Computed values

Compound  Symmetry  Theory  Remark  Result
Sr3O2I2  C2/m  r²SCAN+rVV10  -  energy above the hull (EAH) 48 meV/atom; cohesive energy 4.62 eV atom⁻¹; mass density 4.66 g/cm3; spin-orbit-corrected formation energy per atom -2.546 eV atom⁻¹
Pr1 S6 Yb3  #11  r²SCAN+rVV10  One compound that might be among its lowest competing phases, Pr4Yb11S22 (structure by analogy, space group C2/m, with 37 atoms in its primitive cell), went uncalculated, so the energy above the hull may be too low  energy above the hull (EAH) 52 meV/atom
Fr3IrH6  Fm-3m  r²SCAN  -  energy above the hull (EAH) 0.0 meV/atom; mass density 7.20 g/cm3; spin-orbit-corrected formation energy per atom -0.394 eV atom⁻¹
Cd2 Cl6 Pb1  #162  r²SCAN+rVV10  -  energy above the hull (EAH) 25 meV/atom; cohesive energy 2.93 eV atom⁻¹; mass density 4.42 g/cm3; spin-orbit-corrected formation energy per atom -1.378 eV atom⁻¹
Cd1 Cs4 O12 U3  #229  r²SCAN  -  energy above the hull (EAH) 30 meV/atom; cohesive energy 5.47 eV atom⁻¹; mass density 7.59 g/cm3; spin-orbit-corrected formation energy per atom -2.792 eV atom⁻¹
Ag2 F6 Hf1  #136  r²SCAN  -  energy above the hull (EAH) 49 meV/atom; cohesive energy 4.70 eV atom⁻¹; mass density 5.62 g/cm3; spin-orbit-corrected formation energy per atom -2.760 eV atom⁻¹
C8H6N2O  #14  r²SCAN+rVV10  -  energy above the hull (EAH) 366 meV/atom; cohesive energy 5.14 eV atom⁻¹; mass density 1.44 g/cm3
Bi3 I2 Na1 O4  #38  r²SCAN  -  energy above the hull (EAH) 0.0 meV/atom; cohesive energy 3.49 eV atom⁻¹; mass density 7.45 g/cm3; spin-orbit-corrected formation energy per atom -1.170 eV atom⁻¹